According to r²SCAN, layered antiperovskite Li<sub>7</sub>O<sub>2</sub>Br<sub>3</sub> (I4/mmm) has a high-frequency relative permittivity of 3.27, a lattice contribution to the static dielectric constant of 8.95, a refractive index n of 1.81, a Δn of 0.000, a sub-bandgap reflectance of 0.083 and an electronic contribution to the polarizability of 17.2 Å³ per formula unit.

At the SevenNet-0 (machine-learned potential) level, Sc<sub>3</sub>Pt<sub>2</sub>Ga (Immm) shows an atomic volume of 19 Å3/atom.

At the r²SCAN level, Ta<sub>5</sub>Ge (R-3m) shows an atomic volume of 18 Å3/atom.

At the r²SCAN level, thenardite-type Ag<sub>2</sub>SO<sub>4</sub> shows a formation energy from the elements of -1.0 eV/atom. When Ag2SO4 (Fddd) is measured, the formation enthalpy is -170.5 kcal/mol (II, 298 K).

At the HSE06 level, RbCeCu<sub>2</sub>P<sub>2</sub> (P-3m1) shows a calculated electronic band gap of 0.0 eV.

According to r²SCAN, MgNi2Al (Fm-3m) has a mean Mg Bader volume of 4.9 Å3, a mean Ni Bader volume of 18.6 Å3 and a mean Al Bader volume of 8.1 Å3.

At the r²SCAN level, CuAgAu<sub>14</sub> (Amm2) shows a copper 3d density of states at the Fermi energy per eV per copper atom of 0.080, a silver 4d density of states at the Fermi energy per eV per silver atom of 0.035 and a gold 5d density of states at the Fermi energy per eV per gold atom of 0.067.

According to HSE06 with spin–orbit coupling, conduction-band electrons in Li<sub>2</sub>BaMg<sub>2</sub>Ge<sub>2</sub> (R-3m) has a thermopower at 900 K for a doping level of 1e+18 cm⁻³ of -47 uV/K, a thermopower at 900 K for a doping level of 1e+19 cm⁻³ of -52 uV/K, a thermopower at 900 K for a doping level of 1e+20 cm⁻³ of -96 uV/K and a thermopower at 900 K for a doping level of 1e+21 cm⁻³ of -80 uV/K.

According to HSE06 with spin–orbit coupling, holes in Sr3Y2O6 (I4/mmm) has a thermopower at 900 K for a doping level of 1e+18 cm⁻³ of 714 uV/K, a thermopower at 900 K for a doping level of 1e+19 cm⁻³ of 516 uV/K, a thermopower at 900 K for a doping level of 1e+20 cm⁻³ of 321 uV/K and a thermopower at 900 K for a doping level of 1e+21 cm⁻³ of 162 uV/K.

At the r²SCAN level, Ti<sub>6</sub>GaP<sub>2</sub> (P-62m) shows a formation energy from the elements of -0.9 eV/atom.

At the r²SCAN level, W<sub>3</sub>Al in contact with a-HfSiO<sub>4</sub> (remark: a learned potential made the glass) shows a workfunction of the detached gate metal of 4.195 eV and an unrelaxed interfacial separation energy per unit area of 1.487 J/m2.

According to r²SCAN, Mn<sub>2</sub>Rh<sub>9</sub>Zn (P4/mmm) has a plasma frequency of 4.02 eV, a r.m.s. Fermi speed of 2.86 ×10⁵ m/s, a ρ<sub>0λ</sub> product of 9.71 ×10⁻¹⁶ Ω m², a minimum plasma energy ħω_p of 3.93 eV, a largest intraband plasma frequency of 4.07 eV and a ρ × λ (best axis) of 9.43 ×10⁻¹⁶ Ω m².

According to r²SCAN, the (010) facet of Sc<sub>5</sub>Se<sub>6</sub> (C2/m) has an electron work function of 3.3 eV.

According to r²SCAN+rVV10, 2H-VS2 (P63/mmc) has a ratio of bulk modulus to shear modulus of 1.67, a longitudinal sound velocity of 4.95 km/s, a transverse elastic wave velocity v<sub>t</sub> of 2.85 km/s, an average sound velocity of 3.17 km/s, a θ<sub>D</sub> of 362 K and a minimal lattice thermal conductivity (k<sub>min</sub>) of 0.87 W/mK.

At the r²SCAN with spin–orbit coupling level, FeCoRh<sub>4</sub>Ga<sub>2</sub> (P4/mmm) shows a spin magnetisation of 0.79 T.

According to r²SCAN, MgAu2In (P2/m) has a mean Mg Bader volume of 5.6 Å3, a mean Au Bader volume of 25.7 Å3 and a mean In Bader volume of 18.4 Å3.